AgCaFS in P4/nmm was studied in r2SCAN + SOC, where its valence-band spin splitting equals 0.00 meV, its spin-splitting coefficient αVB equals 0.00 eV Å, its CB spin splitting equals 0.00 meV and its CB spin-splitting coefficient α equals 0.00 eV Å. Li3Ba2NbN4 in C2/c was studied in r2SCAN + SOC, where its valence-band spin splitting equals 0.00 meV, its spin-splitting coefficient αVB equals 0.00 eV Å, its CB spin splitting equals 0.00 meV and its CB spin-splitting coefficient α equals 0.00 eV Å. GeSe3TeZr in Cmc21 was studied in r2SCAN + SOC, where its valence-band spin splitting equals 120 meV, its spin-splitting coefficient αVB equals 1.3 eV Å and its CB spin splitting equals 0.00 meV. Ba4Si3Br2 in P21/c was studied in r2SCAN + SOC, where its valence-band spin splitting equals 0.00 meV, its spin-splitting coefficient αVB equals 0.00 eV Å, its CB spin splitting equals 0.00 meV and its CB spin-splitting coefficient α equals 0.00 eV Å. CsFHfSe2 in P21/m was studied in r2SCAN + SOC, where its valence-band spin splitting equals 0.00 meV, its spin-splitting coefficient αVB equals 0.00 eV Å, its CB spin splitting equals 0.00 meV and its CB spin-splitting coefficient α equals 0.00 eV Å. vacancy-ordered double perovskite I6Rb2Ti was studied in r2SCAN + SOC, where its valence-band spin splitting equals 0.00 meV, its spin-splitting coefficient αVB equals 0.00 eV Å, its CB spin splitting equals 0.00 meV and its CB spin-splitting coefficient α equals 0.00 eV Å. BaO8P2Pd in C2/m was studied in r2SCAN + SOC, where its valence-band spin splitting equals 0.00 meV, its spin-splitting coefficient αVB equals 0.00 eV Å, its CB spin splitting equals 0.00 meV and its CB spin-splitting coefficient α equals 0.00 eV Å. AsCa6PSb2 in P21/c was studied in r2SCAN + SOC, where its valence-band spin splitting equals 0.00 meV, its spin-splitting coefficient αVB equals 0.00 eV Å, its CB spin splitting equals 0.00 meV and its CB spin-splitting coefficient α equals 0.00 eV Å. Within r2SCAN + SOC, CaCl2O2Pb2 in C2/m is found to have a valence-band spin splitting of 0.00 meV, a spin-splitting coefficient αVB of 0.00 eV Å, a CB spin splitting of 0.00 meV and a CB spin-splitting coefficient α of 0.00 eV Å. Within r2SCAN + SOC, C14H15AlBCl4NO2 in P-1 is found to have a valence-band spin splitting of 0.00 meV, a spin-splitting coefficient αVB of 0.00 eV Å, a CB spin splitting of 0.00 meV and a CB spin-splitting coefficient α of 0.00 eV Å. Within r2SCAN + SOC, O4Ra2Sn in I4/mmm is found to have a valence-band spin splitting of 0.00 meV, a spin-splitting coefficient αVB of 0.00 eV Å, a CB spin splitting of 0.00 meV and a CB spin-splitting coefficient α of 0.00 eV Å. Within r2SCAN + SOC, CdGa2Se2Te2 in C2 is found to have a valence-band spin splitting of 0.00 meV, a spin-splitting coefficient αVB of 0.09 eV Å, a CB spin splitting of 0.00 meV and a CB spin-splitting coefficient α of 0.22 eV Å. Fr3Cl2F in P-3m1 was studied in r2SCAN + SOC, where its valence-band spin splitting equals 0.00 meV, its spin-splitting coefficient αVB equals 0.00 eV Å, its CB spin splitting equals 0.00 meV and its CB spin-splitting coefficient α equals 0.00 eV Å. Within r2SCAN + SOC, Br6LaSrTl in P-31c is found to have a valence-band spin splitting of 0.00 meV, a spin-splitting coefficient αVB of 0.00 eV Å, a CB spin splitting of 0.00 meV and a CB spin-splitting coefficient α of 0.00 eV Å. Within r2SCAN + SOC, calcium ferrite-type In2O4Sr is found to have a valence-band spin splitting of 0.00 meV, a spin-splitting coefficient αVB of 0.00 eV Å, a CB spin splitting of 0.00 meV and a CB spin-splitting coefficient α of 0.00 eV Å. K2RaBr6 in P-1 was studied in r2SCAN + SOC, where its valence-band spin splitting equals 0.00 meV, its spin-splitting coefficient αVB equals 0.00 eV Å, its CB spin splitting equals 0.00 meV and its CB spin-splitting coefficient α equals 0.00 eV Å. AuSSrTe2Y in Cmcm was studied in r2SCAN + SOC, where its valence-band spin splitting equals 0.00 meV, its spin-splitting coefficient αVB equals 0.00 eV Å, its CB spin splitting equals 0.00 meV and its CB spin-splitting coefficient α equals 0.00 eV Å. H3O5Tc in P1 was studied in r2SCAN + SOC, where its valence-band spin splitting equals 0.00 meV and its CB spin splitting equals 0.00 meV. S3SiSr in P21/c was studied in r2SCAN + SOC, where its valence-band spin splitting equals 0.00 meV, its spin-splitting coefficient αVB equals 0.00 eV Å, its CB spin splitting equals 0.00 meV and its CB spin-splitting coefficient α equals 0.00 eV Å. K4W2O6S2·3H2O in C2/c was studied in r2SCAN + SOC, where its valence-band spin splitting equals 0.00 meV, its spin-splitting coefficient αVB equals 0.00 eV Å, its CB spin splitting equals 0.00 meV and its CB spin-splitting coefficient α equals 0.00 eV Å. Within r2SCAN + SOC, BaH4Mg in Cmcm is found to have a valence-band spin splitting of 0.00 meV, a spin-splitting coefficient αVB of 0.00 eV Å, a CB spin splitting of 0.00 meV and a CB spin-splitting coefficient α of 0.00 eV Å. Cl4KY in P2/c was studied in r2SCAN + SOC, where its valence-band spin splitting equals 0.00 meV, its spin-splitting coefficient αVB equals 0.00 eV Å, its CB spin splitting equals 0.00 meV and its CB spin-splitting coefficient α equals 0.00 eV Å. Within r2SCAN + SOC, C10H10N2 in Fdd2 is found to have a valence-band spin splitting of 0.00 meV and a CB spin splitting of 0.00 meV. Ga12O19Sr in P63mc was studied in r2SCAN + SOC, where its valence-band spin splitting equals 0.00 meV and its CB spin splitting equals 0.00 meV.